| crystal | symmetry | system | functional | binding energy from the Fermi level [eV] | binding energy shift [eV] | initial state part of the shift [eV] | screening part of the shift [eV] |
|---|---|---|---|---|---|---|---|
| Cu3Al | Pmmn | Al 2p core level, reference: aluminium, in space group 225 | r2SCAN | 72.53 | -0.17 | -0.43 | 0.25 |
| hexagonal YCuSi | P6₃/mmc, no. 194 | Cu 2p photoelectron line, reference: copper, in space group 225 | r2SCAN | 933.43 | 0.73 | 0.80 | -0.06 |